crystal  space group  functional  remark  result
Co2MgO4  Cmcm, no. 63  r2SCAN  -  magnetic moment 0.00 μB/formula unit
Cu2Cr5Se8  R-3m  r2SCAN+rVV10  -  net magnetic moment 16.00 μB/formula unit
Nb2PtSe6  C2/m, no. 12  r2SCAN+rVV10  -  total spin moment per formula unit 0.00 μB
spinel Al2S4Zn  -  r2SCAN+rVV10  -  net moment 0.00 μB/formula unit
Sc3Te4  Cmmm, no. 65  r2SCAN+rVV10  -  magnetic moment per formula unit 0.00 μB
LiSe2Y  P3m1, no. 156  r2SCAN+rVV10  -  magnetic moment 0.00 μB per formula unit
Pb7PtCr8O32  P1  r2SCAN  -  M_tot per f.u. 0.00 μ_B
Fe2Mn3Ni3  Pmmm  PBEsol  doubtful; another spin order may be lower  net magnetic moment 7.16 μB per formula unit
CrGeMn2S6  R3, no. 146  SOGGA11  -  total spin moment 6.0 μB per formula unit
H3Os2V2  Pbam, no. 55  r2SCAN  -  total magnetic moment per formula unit 0.00 μB
Cu3Pd12Sb4  I-43d, no. 220  r2SCAN  -  magnetic moment 0.00 μB per formula unit
Li2PPt  F-43m, no. 216  PBEsol  -  net magnetic moment 0.00 μB per formula unit
CrN5Zr4  R-3m, no. 166  PBEsol  another spin order may be lower  magnetic moment 1.96 μB/formula unit
Co2Ge2Ru4Si  Amm2, no. 38  HSE06  doubtful: the cell isn't fully relaxed; another spin order may be lower  total magnetic moment per formula unit 6.33 μB
LiCrVF6  P321  r2SCAN+U  the magnetic order is undecided  magnetic moment per formula unit 6.00 μB
Al4CdCuO8  F-43m, no. 216  LDA  another spin order may be lower  net magnetic moment 1.00 μB per formula unit